Calculated properties

| Crystal | Symmetry | System | Theory | Remark | Result |
|---|---|---|---|---|---|
| Zn₂NpO₂(PO₄)₂ | C2/m, No. 12 | - | HSE06 | - | calculated band gap 3.27 eV |
| Ba₂CrH₇ | C2/c, No. 15 | - | r2SCAN | - | energy above hull 0.0 meV/atom; cohesive energy 2.88 eV/atom; density 3.82 g/cm³ |
| tetragonal GeAs | - | - | r2SCAN | - | states at the Fermi level 0.24 per eV per atom |
| Mo₂Be₃B₂ | C2/m, No. 12 | - | r2SCAN | - | unscreened plasma energy of free electrons 3.92 eV; least unscreened plasma energy over polarisations 3.35 eV; lowest plasmon 22.60 eV; sunlight absorbed by an opaque piece 46 %; daylight through a 10 nm film 24 %; width of hyperbolic range 0.00 eV |
| a-Ta₀.₂₈₅₇O₀.₇₁₄₃ | - | Ta-site S (S(Ta)) | HSE06 | this method failed its lab check; a learned potential made the glass | standard deviation over sites of the transition level above valence band (+1/0) 0.14 eV; standard deviation over sites of the transition level above valence band (0/-1) 0.15 eV; standard deviation over sites of the transition level above valence band (+1/-1) 0.12 eV |
| C15H18Cl2S2 | C2/c | - | r2SCAN+rVV10 | - | energy above hull 107 meV/atom; cohesive energy 4.60 eV/atom; density 1.51 g/cm³ |
| Mg₂InSn₂ | P4/mbm, No. 127 | - | r2SCAN | - | formation energy -0.07 eV/atom |
| Ni₂AuSn₂Sb₂ | R3̄m, No. 166 | - | r2SCAN | - | mean Bader charge (Ni) -0.26 e; mean Bader charge (Au) -0.82 e; mean Bader charge (Sn) 0.57 e; mean Bader charge (Sb) 0.10 e |